Calculated properties

Au5 Ca4 Ge3(201) slab [Cm, monoclinic] by DFT (r2SCAN) -> surface energy per unit area 0.94 J m⁻²
N5 O1 P1 Si3 [P1, triclinic] by DFT (r2SCAN) -> net spin moment 0.00 μB/atom
C2 Ge1 Nb4 [Cmcm, orthorhombic] by DFT (r2SCAN) -> ε2^inter(3 eV) 14, ε2^inter(5 eV) 11
Pb2 Ra1 Se2 Te1(12-32) slab [P-3m1, trigonal] by DFT (r2SCAN) -> surface energy per unit area 0.32 J m⁻²
Bi1 In3 Mg12 [P4/mmm, tetragonal] by DFT (r2SCAN) -> volume 22.6 A^3/atom
Rh1 Sn3 V12 [Pmmm, orthorhombic] by DFT (r2SCAN) -> vanadium 3d density of states at the Fermi energy per eV per vanadium atom 1.03, rhodium 4d density of states at the Fermi energy per eV per rhodium atom 0.36, tin 5s density of states at the Fermi energy per eV per tin atom 0.014, tin 5p density of states at the Fermi energy per eV per tin atom 0.14
As1 B2 Mn5 [I4/mcm, tetragonal] by DFT (r2SCAN) -> magnetic moment on the boron atom -0.17 μ_B, magnetic moment on the arsenic atom -0.11 μ_B
MgTiCuZn [F-43m] by DFT (PBEsol) -> mean density of states in a window of roughly ±0.2 eV centred on EF 0.530 states/eV per atom, average electron speed at the Fermi level 4.137 10⁵ m/s